As1 In4 N2 P1 (space group Cm) | N12 | unit cell volume: 326.0 Å³ | number of formula units Z: 2 | volume per atom: 20.38 Å³
C4 Nb1 Si3 (space group P3m1) | MACE-MPA-0 (machine-learned potential) | unit cell volume: 92.29 Å³ | number of formula units Z: 1
B2 MgAg (space group Pm-3m) | optB88-vdW | unit cell volume: 36.48 Å³ | number of formula units Z: 1 | volume per atom: 18.24 Å³
B2 Rh1 Ti2 (space group Pbam) | r2SCAN | unit cell volume: 219.8 Å³ | number of formula units Z: 4
C1 Mg1 N2 (space group R-3m) | r2SCAN | unit cell volume (hexagonal axes): 130.3 Å³ | number of atoms in the cell: 12 | volume per atom: 10.86 Å³
Cu1 Se7 Sn1 Y3 (space group P6<sub>3</sub>) | r2SCAN | unit cell volume (Z = 2): 587.0 Å³
Ba1 Ga4 Sr1 Te8 (space group C2) | PBEsol | unit cell volume: 912.1 Å³ | number of formula units Z: 2
Au2 La2 Si4 Y1 Zn2 (space group Immm) | r2SCAN | unit cell volume: 449.7 Å³ | number of formula units Z: 2 | volume per atom: 20.44 Å³
C2 Ga1 Ge1 Zr4 (space group P-6m2) | PET-OMAD-S (machine-learned potential) | unit cell volume (Z = 1): 130.7 Å³ | volume per atom: 16.34 Å³
La2 Li1 Mg1 Ru2 Si4 (space group C222) | PBEsol | unit cell volume: 358.4 Å³ | number of formula units Z: 2 | volume per atom: 17.92 Å³
Ac2 Cr1 Ni1 O6 (space group I4/mmm) | r²SCAN+U | unit cell volume: 244.0 Å³ | number of formula units Z: 2
B1 Mg2 Pt4 Zn2 (space group I4/mmm) | PET-OMAD-S (machine-learned potential) | unit cell volume (18 atoms): 257.3 Å³